## tetragonal Fe2NiRh intermetallic (space group No. 139)
r²SCAN results
unit cell volume (8 atoms): 99.68 Å³

## monoclinic La4Sn5Si2 (lanthanum tin silicide) (space group No. 10)
r²SCAN results
volume of the unit cell (Z = 1): 309.0 Å³

## Pb2HgSe2Te (space group P-3m1)
CAM-B3LYP+SOC results
unit cell volume: 177.0 Å³
number of formula units Z: 1
volume per atom: 29.50 Å³

## inverse spinel Ga2CoO4 (space group No. 74)
LAK results
unit cell volume (Z = 4): 295.4 Å³